Simulation summary

Formula; Symmetry; Functional; Result
KAgNpTe3; Cmcm, #63; r²SCAN+rVV10; largest on-site spin moment (sphere-integrated) 3.36 Bohr magnetons
PdClF3; P1, #1; r²SCAN+rVV10; largest on-site spin moment (sphere-integrated) 1.04 Bohr magnetons
SrCuF4; I4/mcm, #140; r²SCAN; "largest on-site spin moment (sphere-integrated) 0.76 Bohr magnetons; E(best non-AM order) − E(best AM order) -1.2 meV per magnetic atom"
NbCr2Si6; C222, #21; r²SCAN; largest on-site spin moment (sphere-integrated) 0.68 Bohr magnetons